Calculated properties

| compound | space group | theory | reflectivity at 58.4 nm (TDDFT) [%] | reflectivity at 30.4 nm (TDDFT) [%] | absorption length at 58.4 nm (TDDFT) [nm] | absorption length at 30.4 nm (TDDFT) [nm] |
|---|---|---|---|---|---|---|
| hexagonal TcRu2B5 | P-6m2, no. 187 | DFT (LDA) | 39.3 | 0.95 | 5.4 | 23.4 |